{"formula": "monoclinic CoPtGe (cobalt platinum germanide)", "sg": "P2_1/m", "xc": "r2SCAN", "log moment slope with log volume": 1.09, "hydrostatic bulk modulus [GPa]": 175}
{"formula": "trigonal Sc2S3 (discandium trisulfide)", "sg": "P-3m1", "case": "at T = 600 K", "xc": "r2SCAN+rVV10", "frequency below which heat is carried in 100 nm grains (50%) [cm-1]": 81, "frequency below which heat is carried in 100 nm grains (90%) [cm-1]": 185}
{"formula": "cubic As2Ca4Se", "sg": "Fd-3m", "xc": "r2SCAN+rVV10", "shear modulus [GPa]": 12.0, "Young's modulus [GPa]": 32.6, "Poisson ratio": 0.36, "density [g/cm³]": 2.85, "hydrostatic bulk modulus [GPa]": 38.4, "universal anisotropy index": 0.58}
{"formula": "tetragonal BaLa2ZnS5 (barium lanthanum zinc sulfide)", "sg": "I4/mcm", "case": "valence-band holes", "xc": "r2SCAN + spin-orbit coupling", "Seebeck coefficient at 600 K (doping 1e+18 per cm³) [μV/K]": 640, "Seebeck coefficient at 600 K (doping 1e+19 per cm³) [μV/K]": 443, "Seebeck coefficient at 600 K (doping 1e+20 per cm³) [μV/K]": 254, "Seebeck coefficient at 600 K (doping 1e+21 per cm³) [μV/K]": 96}
{"formula": "triclinic Cr2MgO16P4Sb2", "sg": "P-1", "xc": "r2SCAN+U", "electron mass (at 6° from b) [m_e]": 0.88, "electron mass (at 31° from [10−1]) [m_e]": 3.0, "electron mass (at 14° from [101]) [m_e]": 11}
{"formula": "monoclinic TlGaI4 (thallium gallium iodide)", "sg": "P2_1/c", "xc": "r2SCAN+rVV10", "electron mass (at 8° from c) [m_e]": 0.74, "electron mass (at 8° from the normal to the bc plane) [m_e]": 2.0, "electron mass (along b) [m_e]": 5.3}
{"formula": "K3Ce2PrS6", "sg": "C2/m", "xc": "r2SCAN+rVV10 shifted to the HSE06 gap", "remark": "4f levels left out", "onset of direct absorption at 1 per μm [eV]": 2.96, "computed onset above band gap [eV]": 0.07, "onset of direct absorption at 10 per μm [eV]": 5.36, "direct absorption at 589 nm [per μm]": 0.00, "efficiency of an ideal solar cell 0.5 μm thick by direct absorption [%]": 4.3}
{"formula": "monoclinic FSeTl3", "sg": "P2_1/m", "xc": "r2SCAN+rVV10 shifted to the HSE06 gap", "refractive index at 589 nm (along b)": 3.35, "refractive index at 589 nm (nearly perpendicular to the ab plane)": 3.57, "refractive index at 589 nm (at 7° from a)": 4.10}